Formula; Symmetry; System; Method; Result
CsPH2; P21/m; gap: G0W0, wavelength: 589, thickness: 500; an independent-particle absorption spectrum (r²SCAN, shifted to G0W0's gap); V_d 26.2
AlOBr; Pmmn; -; an independent-particle absorption spectrum (r²SCAN+rVV10, shifted to G0W0's gap); "V_d 63.0; polarization anisotropy of the absorption onset 0.61 eV; theoretical maximum solar cell efficiency for a film 500 nm thick 0.0 %; absorption coefficient at 230 nm 0.00 per μm; optical anisotropy Δn (230 nm) 0.227; refractive index at a wavelength of 230 nm 1.93"